| Formula | Symmetry | Case | Theory | Spectral weight on magnetic ions normalised to the total at the poorer edge of the DMFT energy gap, assigned 0 if there is no gap or a broad band sets it [%] | Electronic heat capacity coefficient by DMFT [mJ/(mol K²)] |
|---|---|---|---|---|---|
| h-Al2Ti | - | - | r2SCAN+DMFT at 600 K with a fixed double counting | 0.00 | 2.79 |
| trigonal C3TiZr2 | #164 | - | r2SCAN+DMFT at 600 K with a fixed double counting | 0.00 | 1.890 |
| MgVCr2C2 | P63/mmc | double counting: fixed, bands: pbesol, kelvin: 600 | PBEsol+DMFT at 600 K with a fixed double counting | 0.00 | 19.2 |
| orthorhombic Fe4Si2Y | #58 | - | PBEsol+DMFT at 600 K with a fixed double counting | 0.00 | 121.1 |
| orthorhombic Fe2PbRu3Y12 | #71 | double counting: fixed, bands: r2scan, kelvin: 600 | r2SCAN+DMFT at 600 K with a fixed double counting | 0.00 | 65 |
| monoclinic CoSi2Zr2 | #12 | - | PBEsol+DMFT at 600 K with a fixed double counting | 0.00 | 9.75 |
| Ti3C2 MXene | P63/mmc | - | PBEsol+DMFT at 600 K with a fixed double counting | 0.00 | 3.75 |
| monoclinic Mn2NiTiVZr | #8 | double counting: fixed, bands: r2scan, kelvin: 600 | r2SCAN+DMFT at 600 K with a fixed double counting | 0.00 | 23.4 |
| A15 HgTi3 | - | - | PBEsol+DMFT at 600 K with a fixed double counting | 0.00 | 13.64 |
| rhombohedral Cr4CH3 | #166 | double counting: fixed, bands: pbesol, kelvin: 600 | PBEsol+DMFT at 600 K with a fixed double counting | 0.00 | 28.8 |
| orthorhombic PSbV6 | #53 | - | PBEsol+DMFT at 600 K with a fixed double counting | 0.00 | 12.0 |
| BiCo2O6 | P-31m | double counting: following, bands: pbesol, kelvin: 600 | PBEsol+DMFT at 600 K | 0.00 | 47.7 |